Calculated properties

Task: estimate the r2SCAN meta-GGA result for Mg₂In₃Ga₂ intermetallic in P-1, triclinic.
Answer: unscreened plasma energy of the conduction electrons 6.01 eV, minimum principal-axis bare plasma energy ħω_p,min 4.86 eV, energy of the lowest plasmon mode 12.04 eV, −ε′/ε″ (633 nm) 0.82, solar energy absorption of an opaque layer 23 % and T_lum (film thickness 10 nm) 12 %

Task: estimate the r2SCAN meta-GGA result for Cu₂TiGa intermetallic in Fm-3m, cubic.
Answer: unscreened plasma energy of the conduction electrons 4.83 eV, energy of the lowest plasmon mode 15.09 eV, threshold photon energy ħω_ib for interband absorption 0.36 eV, solar energy absorption of an opaque layer 52 %, T_lum (film thickness 10 nm) 38 % and mean imaginary dielectric constant ε₂ due to interband transitions at wavelengths of 800 to 2500 nm 14

Q: What does r2SCAN meta-GGA give for LaMg2Ru in Cmcm?
A: The unscreened plasma energy of the conduction electrons is 2.99 eV, the minimum principal-axis bare plasma energy ħω_p,min is 2.54 eV, the energy of the lowest plasmon mode is 11.38 eV, the −ε′/ε″ (633 nm) is 0.17, the solar energy absorption of an opaque layer is 41 % and the T_lum (film thickness 10 nm) is 27 %.

Q: What does r2SCAN meta-GGA give for AgAl₆ intermetallic in R-3m, rhombohedral?
A: The unscreened plasma energy of the conduction electrons is 8.61 eV, the minimum principal-axis bare plasma energy ħω_p,min is 7.94 eV, the energy of the lowest plasmon mode is 15.68 eV, the −ε′/ε″ (633 nm) is 1.5, the solar energy absorption of an opaque layer is 12 % and the T_lum (film thickness 10 nm) is 9 %.

Task: estimate the r2SCAN meta-GGA result for the lithium neodymium germanide Li₈Nd₇Ge₁₀ in Cmmm, orthorhombic.
Answer: unscreened plasma energy of the conduction electrons 1.94 eV, minimum principal-axis bare plasma energy ħω_p,min 1.16 eV, energy of the lowest plasmon mode 14.36 eV, solar energy absorption of an opaque layer 53 %, T_lum (film thickness 10 nm) 26 % and spectral extent of optical hyperbolicity 0.00 eV

Task: estimate the r2SCAN meta-GGA result for Sc3AgC in Imma.
Answer: unscreened plasma energy of the conduction electrons 2.21 eV, minimum principal-axis bare plasma energy ħω_p,min 1.77 eV, energy of the lowest plasmon mode 13.14 eV, solar energy absorption of an opaque layer 55 %, T_lum (film thickness 10 nm) 26 % and spectral extent of optical hyperbolicity 0.00 eV

Task: estimate the r2SCAN meta-GGA result for Nb4CoGe in P4/mcc.
Answer: unscreened plasma energy of the conduction electrons 2.29 eV, minimum principal-axis bare plasma energy ħω_p,min 2.23 eV, energy of the lowest plasmon mode 19.57 eV, solar energy absorption of an opaque layer 41 %, T_lum (film thickness 10 nm) 16 % and spectral extent of optical hyperbolicity 0.00 eV

Q: What does r2SCAN meta-GGA give for Y₄PtAsSe₂ in P2/m, monoclinic?
A: The unscreened plasma energy of the conduction electrons is 2.72 eV, the minimum principal-axis bare plasma energy ħω_p,min is 2.29 eV, the energy of the lowest plasmon mode is 15.50 eV, the solar energy absorption of an opaque layer is 61 %, the T_lum (film thickness 10 nm) is 59 % and the spectral extent of optical hyperbolicity is 0.00 eV.

Task: estimate the r2SCAN meta-GGA result for Sc₂CoAu intermetallic in P4/mmm, tetragonal.
Answer: unscreened plasma energy of the conduction electrons 4.84 eV, minimum principal-axis bare plasma energy ħω_p,min 4.55 eV, energy of the lowest plasmon mode 12.60 eV, solar energy absorption of an opaque layer 48 %, T_lum (film thickness 10 nm) 37 % and spectral extent of optical hyperbolicity 0.00 eV

Q: What does r2SCAN meta-GGA give for the barium zinc silicide BaZnSi in P6₃/mmc, hexagonal?
A: The unscreened plasma energy of the conduction electrons is 1.72 eV, the minimum principal-axis bare plasma energy ħω_p,min is 0.94 eV, the energy of the lowest plasmon mode is 10.51 eV, the solar energy absorption of an opaque layer is 58 %, the T_lum (film thickness 10 nm) is 45 % and the spectral extent of optical hyperbolicity is 0.00 eV.

Q: What does r2SCAN meta-GGA give for MoNi5Cu2 in I4/mmm?
A: The unscreened plasma energy of the conduction electrons is 3.37 eV, the energy of the lowest plasmon mode is 11.05 eV, the −ε′/ε″ (633 nm) is 0.34, the solar energy absorption of an opaque layer is 32 %, the T_lum (film thickness 10 nm) is 12 % and the spectral extent of optical hyperbolicity is 0.00 eV.

Q: What does r2SCAN meta-GGA give for Sr₂AuZn₄Al₃ intermetallic in P-4m2, tetragonal?
A: The unscreened plasma energy of the conduction electrons is 5.33 eV, the minimum principal-axis bare plasma energy ħω_p,min is 4.51 eV, the energy of the lowest plasmon mode is 11.72 eV, the −ε′/ε″ (633 nm) is 0.46, the solar energy absorption of an opaque layer is 32 % and the T_lum (film thickness 10 nm) is 27 %.

Q: What does r2SCAN meta-GGA give for Co₇Ru intermetallic in Fm-3m, cubic?
A: The unscreened plasma energy of the conduction electrons is 5.60 eV, the energy of the lowest plasmon mode is 11.15 eV, the −ε′/ε″ (633 nm) is 0.31, the solar energy absorption of an opaque layer is 32 %, the T_lum (film thickness 10 nm) is 17 % and the mean imaginary dielectric constant ε₂ due to interband transitions at wavelengths of 800 to 2500 nm is 47.

Task: estimate the r2SCAN+rVV10 result for SrAg3Sb2 in C2/m.
Answer: unscreened plasma energy of the conduction electrons 2.75 eV, minimum principal-axis bare plasma energy ħω_p,min 1.61 eV, energy of the lowest plasmon mode 12.06 eV, solar energy absorption of an opaque layer 56 %, T_lum (film thickness 10 nm) 27 % and spectral extent of optical hyperbolicity 0.00 eV

Task: estimate the r2SCAN meta-GGA result for AgAu₄Al intermetallic in Cmmm, orthorhombic.
Answer: unscreened plasma energy of the conduction electrons 6.91 eV, minimum principal-axis bare plasma energy ħω_p,min 6.66 eV, −ε′/ε″ (633 nm) 1.8, solar energy absorption of an opaque layer 21 %, T_lum (film thickness 10 nm) 39 % and spectral extent of optical hyperbolicity 0.00 eV

Q: What does r2SCAN+rVV10 give for rock-salt NdSe in Fm-3m?
A: The unscreened plasma energy of the conduction electrons is 6.42 eV, the energy of the lowest plasmon mode is 2.59 eV, the spectral width of the transmission window above the plasmon is 0.04 eV, the −ε′/ε″ (633 nm) is 3.1, the solar energy absorption of an opaque layer is 29 % and the T_lum (film thickness 10 nm) is 83 %.